Formula & Symmetry & Functional & Remark & Relative energy E$_{rel}$ (reference: R$\bar{3}$c structure) [meV atom⁻¹] \\
\hline
TeO$_3$ & P6$_3$22, No. 182 & PBEsol+D3(BJ) & doubtful: it includes the strain energy of another functional's geometry & 39.40 \\